First-principles data

Ca3Ni3(AsO4)4 (P21/c) was studied in r2SCAN+U, where its volume equals 13.2 Å³/atom.